DFT results

At the r2SCAN+rVV10 level, hexagonal Nb3Se4(10-10) on top of cubic Li2Se(110) (remark: this method failed a lab check: work of separation) shows a work of separation W_sep of 0.77 J m⁻².

At the DFT-r2SCAN level, the (101) surface of NdCr4Al8 [I4/mmm] (ending in NdCr2Al2 over Al) shows an electron work function of 3.8 eV.

At the DFT-r2SCAN level, Zn8Cu4Mg [I4/mmm, No. 139] shows a copper 3d occupation number per atom of 9.8, a centroid of the occupied Cu 3d PDOS (EF = 0) of -3.65 eV, a zinc 3d occupation number per atom of 10 and a centroid of the occupied Zn 3d PDOS (EF = 0) of -7.85 eV.

According to DFT-r2SCAN, Al3Y5La [P-62m, No. 189] has a magnetization of 0.090 T and a spin polarization at the Fermi level of 17 %.